Simulation summary

tetragonal SrFe2HfO6 [No. 123] was studied in DFT (PBEsol) (remark: another spin order may be lower), where its total magnetic moment equals 4.54 μB/formula unit.
orthorhombic Cu2MoO6 [No. 60] was studied in DFT (r2SCAN), where its net moment per formula unit equals 0.00 μB.